First-principles data

r²SCAN run on YNi4Ge2 [No. 136] finished: shear modulus of elasticity = 64 GPa, Young modulus = 170 GPa
r²SCAN run on WTe3O12 [No. 3] finished: shear modulus of elasticity = 38.5 GPa, Young modulus = 100 GPa, Poisson's ratio (μ) = 0.30, crystallographic density D_x = 5.94 g/cm3, inverse volume compressibility = 72.0 GPa, A^U = 1.6
r²SCAN run on Zr2CrSi2 [No. 12] finished: shear modulus of elasticity = 92.7 GPa, Young modulus = 227 GPa, Poisson's ratio (μ) = 0.23, crystallographic density D_x = 5.66 g/cm3, inverse volume compressibility = 138 GPa, A^U = 0.23
r²SCAN+rVV10 run on La4SiSbN [No. 63] finished: shear modulus of elasticity = 27.3 GPa, Young modulus = 72.0 GPa, Poisson's ratio (μ) = 0.32, crystallographic density D_x = 6.00 g/cm3, inverse volume compressibility = 66.4 GPa, A^U = 0.75
r²SCAN+U run on CsMnVF6 [No. 74] finished: shear modulus of elasticity = 25 GPa, Young modulus = 63 GPa
r²SCAN+rVV10 run on Cs2Sn3Sb2S10 [No. 14] finished: shear modulus of elasticity = 11.4 GPa, Young modulus = 28.0 GPa, Poisson's ratio (μ) = 0.23, crystallographic density D_x = 4.01 g/cm3, inverse volume compressibility = 16.2 GPa, A^U = 0.73 [measured: Cs2Sn3Sb2S10 (monoclinic): density = 4.03 g/cm³ (X-ray)]
r²SCAN+U run on Y3MoO6 [No. 148] finished: shear modulus of elasticity = 60.8 GPa, Young modulus = 162 GPa, Poisson's ratio (μ) = 0.33, crystallographic density D_x = 5.35 g/cm3, inverse volume compressibility = 159 GPa, A^U = 0.29
r²SCAN run on Rb2KRhH6 [No. 225] finished: shear modulus of elasticity = 17.1 GPa, Young modulus = 42.2 GPa, Poisson's ratio (μ) = 0.23, crystallographic density D_x = 3.39 g/cm3, inverse volume compressibility = 26.4 GPa, A^U = 0.00
r²SCAN+rVV10 run on In3S4 [No. 166] finished: shear modulus of elasticity = 21.5 GPa, Young modulus = 55.5 GPa, Poisson's ratio (μ) = 0.29, crystallographic density D_x = 5.05 g/cm3, inverse volume compressibility = 39.2 GPa, A^U = 1.4
r²SCAN run on ZnAl5O8 [No. 216] finished: shear modulus of elasticity = 72 GPa, Young modulus = 194 GPa
r²SCAN run on TiW4B6 [No. 65] finished: shear modulus of elasticity = 223 GPa, Young modulus = 548 GPa, Poisson's ratio (μ) = 0.23, crystallographic density D_x = 13 g/cm3, inverse volume compressibility = 337 GPa, A^U = 0.18
r²SCAN+rVV10 run on CsAlCl4 [No. 62] finished: shear modulus of elasticity = 5.0 GPa, Young modulus = 13.3 GPa, Poisson's ratio (μ) = 0.34, crystallographic density D_x = 2.69 g/cm3, inverse volume compressibility = 13.4 GPa, A^U = 0.95